Q: What does HSE06 with spin-orbit coupling give for Zn2GaSbSe2 (space group Imm2) (donors: 5, acceptors: 5, bias: 0.3)?
A: The calculated minimum direct gap minus fundamental gap is 0.00 eV and the n-side electron DOS mass is 0.13 m₀.